Compound, Space group, System, Method, Resistivity from phonons at 300 K (in the basal plane) [μΩ cm], Resistivity from phonons at 300 K (along c) [μΩ cm], Electron-phonon coupling constant λ, Electrons' mean free path at 300 K [nm]
Ti4AuInN2, P-6m2, -, DFT-r2SCAN, 32.43, 66.86, 0.389, 4.989
Ti2C, P42/mnm, fixed Zr2C cell, DFT-r2SCAN, 112.8, 60.35, 0.745, 1.564
Ti6Si2P, P-62m, fixed Ti6Ga2P cell, DFT-r2SCAN, 75.76, 16.24, 0.182, 8.581
Zr4C2AsSe, P-6m2, -, DFT-r2SCAN, 26.08, 72.08, 0.387, 6.146